Task: estimate the r2SCAN meta-GGA result for CaPt3ZnAl (#10).
Answer: mean first-shell distance ⟨R⟩ for the Pt site 2.833 Å